Computed values

Calculations on tetragonal ZrNi$_{2}$Si$_{2}$ (I4/mmm) with r2SCAN+rVV10 yield a volume of the unit cell of 134.7 Å³ and a number of formula units Z of 2.
With r²SCAN, we obtain for cubic MgRhSb (F-43m) a unit-cell volume of 238.4 Å³ and a number of atoms in the cell of 12.